Simulation summary

Task: estimate the PBE result for chalcopyrite silver aluminum telluride.
Answer: cell volume V (16 atoms) 502.9 Å³

Q: What does PBE give for tetragonal EuCuBeSi2 (I-4m2)?
A: The cell volume V is 159.2 Å³ and the number of atoms in the cell is 10.

Task: estimate the MS-PBEl result for tetragonal Ir2InCd (P4/mmm).
Answer: cell volume V 65.97 Å³, number of formula units Z 1 and volume per atom 16.49 Å³

Q: What does PET-MAD-S 1.6 (machine-learned potential) give for Nb2ZrN3 (P2/m)?
A: The cell volume V (Z = 2) is 135.2 Å³.

Q: What does r²SCAN give for eta2-CuAl (C2/m)?
A: The cell volume V (20 atoms) is 273.8 Å³.

Task: estimate the r2SCAN+rVV10 result for trigonal silver yttrium molybdate (YAgMo2O8) (P-3m1).
Answer: cell volume V (12 atoms) 197.4 Å³

Q: What does rev-vdW-DF2 give for monoclinic Zr2TiSe6 (C2/m)?
A: The cell volume V is 441.1 Å³, the number of atoms in the cell is 18 and the volume per atom is 24.50 Å³.

Q: What does PBEsol give for monoclinic SnGeSi10 (Cm)?
A: The cell volume V (Z = 2) is 509.8 Å³ and the volume per atom is 21.24 Å³.

Q: What does PBEsol give for BaIrGeO6 (P312) (remark: not the ground state; doubtful)?
A: The cell volume V (9 atoms) is 129.8 Å³.

Task: estimate the PET-MAD-S 1.6 (machine-learned potential) result for monoclinic YSc4GaN6 (P2/m).
Answer: cell volume V 139.3 Å³ and number of formula units Z 1

Task: estimate the LDA result for Pb4Mg4S7Se (Cm).
Answer: cell volume V 835.0 Å³, number of formula units Z 2 and volume per atom 26.09 Å³

Task: estimate the PBEsol result for Ca2LaTaO6 (C2/m).
Answer: cell volume V 281.4 Å³ and number of atoms in the cell 20